First-principles data

- amorphous SiO2/largely crystalline HfO2 with an oxide layer of 75% B and 25% Zr: r2SCAN meta-GGA (remark: a learned potential made the glass) threshold shift -0.006 V, added thickness 2.335 Å, energy per cation from its crystalline oxide 0.162 eV